Simulation summary

We ran r²SCAN+rVV10 on MgIn3N4 (space group P-43m) and found that its Drude plasma frequency for E ∥ a is 2.89 eV, its ωp (E ∥ b) is 2.89 eV, its unscreened plasma frequency along c is 2.89 eV and its maximum plasma frequency over all directions is 2.89 eV.